DFT results

Y4NiPt3Sb4 in P-43m was studied in GGA-PBE, where its cell volume (12 atoms) equals 282.4 Å³ and its volume per atom equals 23.54 Å³.

β-aluminum telluride in P21/c was studied in r2SCAN+rVV10, where its cell volume (40 atoms) equals 1330 Å³.

Within r2SCAN meta-GGA, Pd17Ga5Th10O18 in I4/mmm is found to have a cell volume (Z = 2) of 1515 Å³.

Within GGA-PBEsol, Hf2O in P42/mnm is found to have a cell volume (Z = 2) of 90.77 Å³ and a volume per atom of 15.13 Å³.

Ru5Si in P-62m was studied in r2SCAN meta-GGA, where its cell volume equals 79.92 Å³, its number of atoms in the cell equals 6 and its volume per atom equals 13.32 Å³.

Within r2SCAN meta-GGA, CaGeTe2 in R-3m is found to have a cell volume (hexagonal axes, Z = 3) of 359.3 Å³.

Within PET-OMat-S+D3(BJ) (machine-learned potential), vacancy-ordered double perovskite rubidium hexabromopalladate is found to have a cell volume (Z = 4) of 1112 Å³ and a volume per atom of 30.89 Å³.

orthorhombic barium disilicide was studied in r2SCAN+SOC, where its cell volume equals 708.4 Å³ and its number of formula units Z equals 8.